Within r2SCAN meta-GGA, the (101) face of ytterbium nickel borocarbide [I4/mmm, #139] (terminated by a half-occupied layer of Yb over Ni) is found to have a surface energy σ of 2.14 J/m2.
The (105) face of BaCoZnAs2 [I-4m2, #119] was studied in GGA-PBEsol, where its surface energy σ equals 0.68 J/m2.
Within r2SCAN meta-GGA, the (111) face of HoIn3 [Pm-3m, #221] (terminated by HoIn3 over HoIn3) is found to have a surface energy σ of 0.70 J/m2.
The (10-11) face of Na2Li2PbSb2 [R-3m, #166] (8.4 Å film) was studied in optB88-vdW (remark: doubtful: it includes the strain energy of another functional's geometry), where its surface energy σ equals 0.62 J/m2.